Calculations on HgGa2Se4 (P-42m) with DFT-HSE06 yield a lowest q = 0 optical phonon frequency ν_opt (minus sign if imaginary) of 44.84 cm⁻¹.
With r²SCAN+rVV10, we obtain for a neutral tin vacancy defect in Ba2CaSnSe4 (P2/m) (tin-rich environment) a defect formation energy (no ionic relaxation) of 2.89 eV and a ΔM_tot of 0.0 μ_B.
Calculations on RhS2O6F2 (P-1) with r²SCAN+rVV10 yield an exfoliation energy per unit area of 12.2 meV/Å^2, an energy per atom required to isolate a layer from the bulk of 23 meV/atom, an ionization potential (IP) of the isolated layer of 6.21 eV and an electron affinity E_EA of the free-standing monolayer of 4.57 eV.
Calculations on TlNbO3 (P4mm) with DFT-HSE06 yield a computed band-gap energy of 2.10 eV.
Calculations on CuInPbTe3Se (P1) (constrained to the CuInSnTe3Se lattice) with DFT-r2SCAN yield a lowest q = 0 optical phonon frequency ν_opt (minus sign if imaginary) of 42.59 cm⁻¹.
With DFT-r2SCAN, we obtain for Mg3MnRh3 (R-3m) a number of 3d electrons per manganese atom in filled states of 5.4, an E_F-referenced center of mass of the occupied Mn 3d partial DOS of -2.97 eV, a number of 4d electrons per rhodium atom in filled states of 8.9 and an E_F-referenced center of mass of the occupied Rh 4d partial DOS of -1.99 eV.
Calculations on Fe4CoPd2Ni (I4/mmm) ((001) biaxial strain, ε = -1.2%) with DFT-r2SCAN yield an average DOS within approximately ±0.2 eV of the Fermi level of 0.815 states/eV per atom, a spin polarization near the Fermi level of -68.09 %, a largest local magnetic moment (spin contribution) of 3.102 μ_B, a local orbital moment on the most magnetic species of 0.059 μ_B, a strain energy per atom of 1.630 meV/atom and a ⟨σ_∥⟩ (tension positive) of -1.870 GPa.
With DFT-r2SCAN, we obtain for LiAg3Np2S6 (C2/m) a computed band-gap energy of 0.68 eV.
Calculations on SeO2 (Pmc21) ((100) biaxial strain, ε = -0.75%) with TASK yield a strong-absorption edge at α = 10 × 10⁴ cm⁻¹ of 5.116 eV, a spectral reflectance at 589 nm of 10.37 %, an index of refraction n for 589 nm light of 1.950, an imaginary part of the refractive index at 589 nm of 0.000, an index of refraction n for 193 nm light of 2.212 and an imaginary part of the refractive index at 193 nm of 1.069. In experiments on unstrained SeO2 (P42/mbc), the refractive index is 1.76 (at 589 nm).
Calculations on La8RuAu2C (P-1) with DFT-r2SCAN yield a shortest La–C distance of 2.63 Å, a shortest La–Ru distance of 2.76 Å and a shortest La–Au distance of 3.15 Å.
With DFT-r2SCAN, we obtain for Rb2VI5Br (Fmm2) a mean-field ordering temperature of 73 K and a Weiss temperature of 73 K.
Calculations on tetragonal SrSi2 with r²SCAN + SOC (remark: The undoped crystal's own electrons and holes change the coefficient by 10 μV/K or more up to 10²¹ per cm³ at 300 K, up to 10²¹ at 600 K and up to 10²¹ at 900 K, and the second set's often at heavier doping and lower temperature too. Those values, of which some even have their sign reversed, hang on the overlap, and on giving electrons and holes the same relaxation time. r2SCAN can close a real gap. HSE06 gives these bands no gap) yield a σ_aa/τ at zero doping and T = 300 K of 320 ×10¹⁸ per Ω m s, a σ_aa/τ at zero doping and T = 600 K of 320 ×10¹⁸ per Ω m s, a σ_aa/τ at zero doping and T = 900 K of 330 ×10¹⁸ per Ω m s, a ratio of c-axis electrical conductivity to relaxation time at 300 K without doping of 170 ×10¹⁸ per Ω m s, a ratio of c-axis electrical conductivity to relaxation time at 600 K without doping of 170 ×10¹⁸ per Ω m s and a ratio of c-axis electrical conductivity to relaxation time at 900 K without doping of 170 ×10¹⁸ per Ω m s.
With r²SCAN+rVV10, we obtain for BiTeAt (P3m1) a computed minimum direct energy gap of 1.32 eV, a computed band gap including spin-orbit coupling of 0.08 eV and a computed smallest same-k valence-to-conduction gap with SOC of 0.08 eV.
With DFT-r2SCAN, we obtain for Cs2LaU3O12 (R-3m) a V/N of 20.2 A^3/atom.
Calculations on the (11-1) surface of Cu2Ga2Te3S (C2) (ending in GaTe over Te, from the bulk band edges) with DFT-HSE06 yield a surface EA of 3.89 eV.
Calculations on WAu5 (Cmmm) with PET-OMat-S (machine-learned potential) yield a V/N of 17.6 A^3/atom.